- ScVSn [P4/nmm, #129]: DFT (r2SCAN) DOS at EF 0.84 per eV per atom
- Sc₂Ag [Cmcm, #63]: DFT (r2SCAN) DOS at EF 1.20 per eV per atom
- U₂SnN₂ [I4/mmm, #139]: DFT (r2SCAN) DOS at EF 0.90 per eV per atom
- Mn₅GeB₂ [I4/mcm, #140]: DFT (r2SCAN) DOS at EF 0.57 per eV per atom
- MnFe₃ [Imm2, #44]: DFT (r2SCAN) DOS at EF 0.62 per eV per atom
- HfRh [Immm, #71]: DFT (r2SCAN) DOS at EF 0.43 per eV per atom
- WRu₂ [C2/m, #12]: DFT (r2SCAN) DOS at EF 0.69 per eV per atom
- LaZrTi [P4/nmm, #129]: DFT (r2SCAN) DOS at EF 1.10 per eV per atom
- Sm₂Zn₁₇ [P6₃/mmc, #194]: DFT (r2SCAN) DOS at EF 0.23 per eV per atom
- La3Rh2Au4 [C2/m]: DFT (r2SCAN) DOS at EF 0.47 per eV per atom
- Pd₃Ag₄ [Immm, #71]: DFT (r2SCAN) DOS at EF 0.36 per eV per atom
- Sc6Co5Ru [Immm]: DFT (r2SCAN) DOS at EF 0.26 per eV per atom
- Ba₈RhAu₂ [C2/m, #12]: r2SCAN+rVV10 DOS at EF 0.86 per eV per atom
- Ca₂YScSe₄ [P2/m, #10]: DFT (r2SCAN) DOS at EF 0.44 per eV per atom
- Sc₆FeSn₂ [P6̄2m, #189]: DFT (r2SCAN) DOS at EF 0.28 per eV per atom
- CuPtTaO6 [P42nm]: r2SCAN+U DOS at EF 0.27 per eV per atom
- Mg₄Zn₃ [R3̄, #148]: DFT (r2SCAN) DOS at EF 0.28 per eV per atom
- ordered BiSb₀.₅As₀.₅ [R3m, #160]: r2SCAN+rVV10 DOS at EF 0.16 per eV per atom
- Zr₅Fe₂Bi [I4/mcm, #140]: DFT (r2SCAN) DOS at EF 0.77 per eV per atom
- Pd₄AgAu₄ [I4/mmm, #139]: DFT (r2SCAN) DOS at EF 0.46 per eV per atom
- Pd₃CdH [Pm3̄m, #221]: DFT (r2SCAN) DOS at EF 0.55 per eV per atom
- CaV₂B₆ [Immm, #71]: DFT (r2SCAN) DOS at EF 0.32 per eV per atom
- Mg₄AgGa₃ [Pmma, #51]: DFT (r2SCAN) DOS at EF 0.29 per eV per atom
- NaYCu₂Sb₂ [P3̄m1, #164]: DFT (r2SCAN) DOS at EF 0.14 per eV per atom
- Ba6RhPd [P-31c]: DFT (r2SCAN) DOS at EF 0.66 per eV per atom
- Ba₃In₂ [P4₃2₁2, #96]: DFT (r2SCAN) DOS at EF 0.85 per eV per atom
- ordered Hf₀.₅Ti₀.₅Mn [P4/mmm, #123]: DFT (r2SCAN) DOS at EF 1.12 per eV per atom
- CuPt₂Se₄ [P2/m, #10]: DFT (r2SCAN) DOS at EF 0.024 per eV per atom
- Ba₅Au₂Ga [I4/mcm, #140]: DFT (r2SCAN) DOS at EF 0.81 per eV per atom
- NbCo₄Al₅ [P4/mmm, #123]: DFT (r2SCAN) DOS at EF 0.32 per eV per atom
- NiRhAs₄ [P2₁/c, #14]: DFT (r2SCAN) DOS at EF 0.37 per eV per atom
- Ca₃Cu₄Al₂ [C2/m, #12]: DFT (r2SCAN) DOS at EF 0.48 per eV per atom